vdW-DF2 predicts that GaZr2 in I4/mcm, no. 140 has a total magnetic moment of 0.00 μB/formula unit.
HSE06+D3 gives InGaO2 in R3m a total magnetic moment of 0.00 μB per formula unit.
r²SCAN gives Cs2ZnSn in P3121 a net moment per formula unit of 0.00 μB.
rSCAN predicts that AlB4Mn2Mo in Pmmm, no. 47 (remark: another spin order may be lower) has a total magnetic moment of 3.69 μB per formula unit.
r²SCAN gives Au2LaSn2 in P4/nmm, no. 129 a magnetic moment of 0.00 μB/formula unit.
r²SCAN gives barium monoferrite (BaFe2S4) a net moment of 0.00 μB per formula unit.
r²SCAN predicts that Al9Co3Y2 in Cmcm, no. 63 has a net moment of 0.00 μB per formula unit.
r²SCAN predicts that Ba4Ta6O19 in I23 has a total spin moment of 0.00 μB per formula unit.